First-principles data

a hydrogen-like model (on r2SCAN+rVV10's band mass) predicts that a Mg-for-In substitution in InP (remark: a hydrogen-like estimate) has an energy of the defect's acceptor level (E_VBM = 0) of 0.04 eV and a deepest defect level measured from the nearest band edge of 0.04 eV.

r2SCAN, against HSE06's band edges gives Ga on Ge's site in Ca5Ge3O11 [P-1] an energy of the defect's acceptor level (E_VBM = 0) of 1.59 eV and a deepest defect level measured from the nearest band edge of 1.59 eV.

r2SCAN+rVV10, against HSE06's band edges predicts that a P-for-S substitution in AgBCuGaS₄ [I-4] has an energy of the defect's acceptor level (E_VBM = 0) of 1.18 eV, a deepest defect level measured from the nearest band edge of 1.18 eV and a classical carrier capture barrier ΔEb of 4.46 eV.

r2SCAN, against HSE06's band edges gives interstitial Li in Bi₆Ca₄O₁₃ [Amm2] (remark: with a trapped carrier that spread in a larger cell) an energy of the defect's acceptor level (E_VBM = 0) of 2.82 eV.

r2SCAN, against HSE06's band edges predicts that K on La's site in LaMo2SbO9 [C2/c] has an energy of the defect's acceptor level (E_VBM = 0) of 1.44 eV and a deepest defect level measured from the nearest band edge of 1.48 eV.

r2SCAN, against HSE06's band edges gives a Sb-for-Se substitution in MgSe₃Zn₂ [Cc] an energy of the defect's acceptor level (E_VBM = 0) of 1.43 eV and a deepest defect level measured from the nearest band edge of 1.35 eV.

a hydrogen-like model (on r2SCAN+rVV10's band mass) predicts that a Na-for-Sn substitution in ordered Sn₀.₅Ge₀.₅Te [Pm] (remark: a hydrogen-like estimate) has an energy of the defect's acceptor level (E_VBM = 0) of 0.00 eV and a deepest defect level measured from the nearest band edge of 0.00 eV.

r2SCAN, against HSE06's band edges gives a substitutional Fe impurity in Ge an energy of the defect's acceptor level (E_VBM = 0) of 0.23 eV and a deepest defect level measured from the nearest band edge of 0.23 eV.

r2SCAN, against HSE06's band edges predicts that a B-for-Si substitution in N₃PSi [Cc] has an energy of the defect's acceptor level (E_VBM = 0) of 1.31 eV and a deepest defect level measured from the nearest band edge of 1.31 eV.